DFT results

formula & symmetry & theory & result \\
\hline
germanium diselenide & I-42d & DFT-PBE & unit cell volume 352.4 Å³; number of formula units Z 4 \\
Hg2Cd2ZnTe5 & C2 & r²SCAN+rVV10 & unit cell volume 665.4 Å³; number of atoms in the cell 20 \\
Li1 Sm1 Te2 & R-3m & DFT-PBEsol & unit cell volume (hexagonal axes, 12 atoms) 342.7 Å³; volume per atom 28.56 Å³ \\
ordered Cd₀.₅Zn₀.₅Se & R3m & r²SCAN+rVV10 & unit cell volume (hexagonal axes) 607.4 Å³; number of atoms in the cell 24 \\
Cd1 Pb2 Sb2 & R-3m & r²SCAN+rVV10 & unit cell volume (hexagonal axes) 444.4 Å³; number of atoms in the cell 15; volume per atom 29.63 Å³ \\
Hf1 Pd1 Sc2 & P4/mmm & DFT-PBEsol & unit cell volume (Z = 1) 78.89 Å³ \\
Mn3Co2Si3 & Pn-3m & DFT-PBE & unit cell volume (16 atoms) 173.9 Å³; volume per atom 10.87 Å³ \\
Ag5 Au1 Ti2 & Cmmm & DFT-PBEsol & unit cell volume (16 atoms) 262.8 Å³; volume per atom 16.43 Å³ \\